BEEF-vdW run on C₉H₇As₃ (P1̄) (remark: doubtful: it includes the strain energy of another functional's geometry) finished: E_f = 0.32 eV/atom
SOGGA11 run on AgCuSc₂S₄ (I4̄2m) finished: direction-averaged hole mass m_h (harmonic mean) = 1.327 mₑ